Computed values

According to r²SCAN, Pd2MgAs [Pnma] has a mean Bader effective charge Q_B of Mg of 1.62 e, a mean Bader effective charge Q_B of Pd of -0.64 e and a mean Bader effective charge Q_B of As of -0.34 e.
According to r²SCAN+rVV10, Tl5AtBr8 [I-4] has an average volume of thallium atoms by Bader partitioning of 32.0 Å3, an average volume of astatine atoms by Bader partitioning of 31.1 Å3 and an average volume of bromine atoms by Bader partitioning of 35.3 Å3.